We ran PET-OMAD-S (machine-learned potential) on ordered Ga0.75Al0.25N (#8) and found that its unit cell volume (16 atoms) is 178.5 Å³.
When Ba5SrLu4O10Te2 (I4mm) is calculated with PBEsol, the unit cell volume is 860.7 Å³ and the number of formula units Z is 2.
When C13H14N6O6 (#2) is calculated with r2SCAN+rVV10, the unit cell volume is 694.2 Å³ and the number of formula units Z is 2.
We ran r²SCAN on Gd2V2O7 (#227) and found that its unit cell volume is 1024 Å³, its number of formula units Z is 8 and its volume per atom is 11.64 Å³.
When FeBeB2 (Amm2) is calculated with PBEsol, the unit cell volume is 57.52 Å³, the number of formula units Z is 2 and the volume per atom is 7.190 Å³.
When CuAu-ordered InAlAs2 (P-4m2) is calculated with r²SCAN, the unit cell volume is 101.9 Å³, the number of atoms in the cell is 4 and the volume per atom is 25.48 Å³.
When Nb5In (#123) is calculated with PET-OMAD-S (machine-learned potential), the unit cell volume is 109.2 Å³, the number of atoms in the cell is 6 and the volume per atom is 18.20 Å³.
When BaCd2As2 (P-3m1) is calculated with r2SCAN+rVV10, the unit cell volume is 408.6 Å³ and the number of atoms in the cell is 15.
When PtRu8 (#139) is calculated with r2SCAN+SOC, the unit cell volume is 247.0 Å³ and the number of atoms in the cell is 18.
We ran HSE12s on Al2B4SbPAs4 (Cm) and found that its unit cell volume is 400.5 Å³, its number of formula units Z is 2 and its volume per atom is 16.69 Å³.
When W2Al (#136) is calculated with r2SCAN+SOC, the unit cell volume (Z = 10) is 455.2 Å³ and the volume per atom is 15.17 Å³.
When Zn4Pt2InAl (#187) is calculated with PBEsol, the unit cell volume (8 atoms) is 130.4 Å³ and the volume per atom is 16.30 Å³.
When CuAgAs2O4 (#1) is calculated with r²SCAN, the unit cell volume (Z = 1) is 127.8 Å³.
When Li2WPd9 (#123) is calculated with r²SCAN, the unit cell volume (12 atoms) is 174.8 Å³.
We ran PBE+D3(BJ)-ATM+SOC on HfZrTaN3 (#156) and found that its unit cell volume is 135.9 Å³ and its number of formula units Z is 2.
We ran r²SCAN on LaLuOs4B4 (#22) and found that its unit cell volume is 593.6 Å³ and its number of formula units Z is 4.